Simulation summary

crystal & symmetry & functional & remark & result \\
\hline
In3AlNSb3 & P3m1 & WC & - & volume of the conventional unit cell (8 atoms) 228.4 Å³ \\
BiLaO3 & R3c & r2SCAN meta-GGA & - & volume of the conventional unit cell (hexagonal axes, Z = 6) 510.8 Å³ \\
Sb2I2F11 & C2 & r2SCAN+rVV10 & - & volume of the conventional unit cell 514.8 Å³; number of formula units Z 2; volume per atom 17.16 Å³ \\
α-Al & - & DFT-LDA & - & volume of the conventional unit cell 63.21 Å³; number of atoms in the cell 4; volume per atom 15.80 Å³ \\
HfTe2 & C2/m & r2SCAN+D3(BJ) & - & volume of the conventional unit cell 558.2 Å³; number of formula units Z 6; volume per atom 31.01 Å³ \\
Ga4C2SSe & I-4 & MS2 & - & volume of the conventional unit cell 268.3 Å³; number of formula units Z 2 \\
CaTaRu2 & P4/mmm & r2SCAN meta-GGA & - & volume of the conventional unit cell (Z = 1) 70.04 Å³; volume per atom 17.51 Å³ \\
CdHgZnTe3 & Imm2 & WC & - & volume of the conventional unit cell (Z = 2) 383.6 Å³ \\
KCuCoSe2 & Cccm & GGA-PBE & - & volume of the conventional unit cell 433.2 Å³; number of atoms in the cell 20 \\
CoNiSnSi & P4mm & DFT-LDA & - & volume of the conventional unit cell (4 atoms) 53.02 Å³ \\
ScZr5N6 & C2/m & r2SCAN+D3(BJ) & - & volume of the conventional unit cell (Z = 2) 283.3 Å³ \\
YSc6InN8 & Cmmm & PET-OMAD-S (machine-learned potential) & - & volume of the conventional unit cell (Z = 2) 375.3 Å³; volume per atom 11.73 Å³ \\
Ni3Bi2Se2 & C2/m & r2SCAN+rVV10 & - & volume of the conventional unit cell (Z = 4) 534.5 Å³ \\
Ru2NiAl3 & P4/mmm & DFT-LDA & - & volume of the conventional unit cell 74.83 Å³; number of atoms in the cell 6 \\
Zr2N & I41/amd & HSE06 hybrid DFT & - & volume of the conventional unit cell (Z = 4) 194.6 Å³ \\
PbSi3Ge4 & R3m & r2SCAN meta-GGA & - & volume of the conventional unit cell (hexagonal axes, Z = 3) 566.6 Å³ \\
Ge3ZrTi2O9 & P4/mmm & SevenNet-0 (machine-learned potential) & - & volume of the conventional unit cell 189.9 Å³; number of atoms in the cell 15 \\
liberite (Li2BeSiO4) & - & r2SCAN meta-GGA & - & volume of the conventional unit cell 140.5 Å³; number of atoms in the cell 16; volume per atom 8.780 Å³ \\
C3H5NO2 & P-1 & r2SCAN+D3(BJ) & - & volume of the conventional unit cell (22 atoms) 182.1 Å³ \\
Tl2Sr(SeO4)2 & R-3m & r2SCAN+rVV10 & - & volume of the conventional unit cell (hexagonal axes, 39 atoms) 618.5 Å³; volume per atom 15.86 Å³ \\
SnGe9 & Imm2 & PET-OMAD-S (machine-learned potential) & - & volume of the conventional unit cell 477.8 Å³; number of formula units Z 2; volume per atom 23.89 Å³ \\
Fe2TeS6 & P42/mnm & r2SCAN meta-GGA & - & volume of the conventional unit cell (18 atoms) 352.8 Å³ \\
TiTaNbIr & F-43m & r2SCAN+SOC & - & volume of the conventional unit cell (16 atoms) 258.4 Å³ \\
MgNiFe4O8 & R3m & GGA-PBEsol & doubtful: the cells may be in different spin or electronic states, so their differences needn't come from the stated change & volume of the conventional unit cell (hexagonal axes) 400.3 Å³; number of formula units Z 3 \\